Simulation summary

[r2SCAN+U] Ba1 La1 O6 Sr1 W1 [P-1, no. 2]: cell volume per atom = 15.6 Å³/atom
[evGW0] Li2 O3 Si1 [Cmc2_1, no. 36], on the r2SCAN structure: calculated direct gap Eg^dir = 9.74 eV